Computed values

Task: estimate the rVV10 result for RhSbSe4 (space group C2/m).
Answer: bulk elastic modulus 42 GPa

Q: What does r²SCAN give for AsNi2 (space group No. 129)?
A: The Bader volume averaged over Ni sites is 10.8 Å3 and the Bader volume averaged over As sites is 15.6 Å3.

Task: estimate the HSE06+D3(BJ) result for monoclinic AsSi (space group No. 12) (at 3 GPa) (remark: without LO-TO splitting).
Answer: maximum zone-center phonon frequency (no LO-TO splitting) 553 cm⁻¹

Q: What does r²SCAN give for 8H perovskite Ba4NaO12Ru3?
A: The phonon contribution to the Helmholtz free energy (T = 50 K) is 57 meV atom⁻¹, the phonon contribution to the Helmholtz free energy (T = 100 K) is 54 meV atom⁻¹, the phonon contribution to the Helmholtz free energy (T = 200 K) is 41 meV atom⁻¹, the phonon contribution to the Helmholtz free energy (T = 298 K) is 21 meV atom⁻¹, the phonon contribution to the Helmholtz free energy (T = 600 K) is -81 meV atom⁻¹ and the phonon contribution to the Helmholtz free energy (T = 1000 K) is -273 meV atom⁻¹.

Q: What does r²SCAN give for Ca2Pt4InSb3 (space group P-4m2)?
A: The Bader volume averaged over Ca sites is 14.9 Å3, the Bader volume averaged over Pt sites is 26.2 Å3, the Bader volume averaged over In sites is 19.4 Å3 and the Bader volume averaged over Sb sites is 23.0 Å3.

Q: What does r²SCAN give for KNbS2 (space group P63/mmc)?
A: The bulk-to-shear modulus ratio is 1.57, the longitudinal wave velocity is 5.96 km s⁻¹, the transverse acoustic velocity is 3.50 km s⁻¹, the vm is 3.88 km s⁻¹, the ΘD is 425 K and the κph,min is 0.97 W/m·K.

Q: What does HSE06 give for interstitial H at the NiGe(212)/Ge(001) interface (1.55×10¹⁴ per cm²) (remark: a coarse k-mesh; an idealized interface; the same calculation in r2SCAN failed its lab check)?
A: The dopant-induced shift of the electron Schottky barrier is -0.09 eV.

Q: What does r²SCAN give for BaO6Ta2 (space group No. 55)?
A: The enthalpy of formation is -3.28 eV/atom.